DFT-HSE06 predicts that Cr2MoVN4 (space group P-6m2) (-2.25% biaxial strain parallel to (0001)) has a density of states within about 0.2 eV of the Fermi level of 0.316 states/eV per atom, an energy relative to the unstrained cell of 22.50 meV/atom and a mean in-plane stress, positive in tension of -19.11 GPa.
DFT-r2SCAN predicts that Pd2Cu7 (space group P-31m) has a density of states within about 0.2 eV of the Fermi level of 0.344 states/eV per atom.